DFT results

r2SCAN gives trigonal AuCuSn₂ in No. 156 a cell volume of 249.0 Å³ and a number of formula units Z of 3. r2SCAN+rVV10 gives triclinic C₂₆H₃₈CuN₄O₈ in No. 1 a cell volume of 682.2 Å³ and a number of formula units Z of 1.